DFT results

Within PET-MAD-S 1.6 (machine-learned potential), KLiSe in P4/nmm is found to have a volume of the conventional unit cell of 146.6 Å³, a number of formula units Z of 2 and a volume per atom of 24.44 Å³.